According to HSE, the (110) facet of monoclinic Y2MoO6 (terminated by a half layer of O, with O, O, Mo, 2 O, Y, a half layer of O and Y beneath, from the bulk band edges) has a surface electron affinity of 5.4 eV.

According to r²SCAN, the (11-20) surface of SiC (space group P3m1) (ending in SiC over SiC, from the bulk band edges) has a surface electron affinity of 4.0 eV. Experimentally, SiC (6H, P63mc) has a surface electron affinity of 3.45 eV.

According to HSE, the (11-20) facet of LiMnFeF6 (space group P321) (terminated by a half layer of F, with Li beneath, from the bulk band edges) has a surface electron affinity of 4.6 eV.

According to HSE, the (10-11) surface of MgZn2N2 (space group P-3m1) (ending in Zn over N, from the bulk band edges) has a surface electron affinity of 2.8 eV.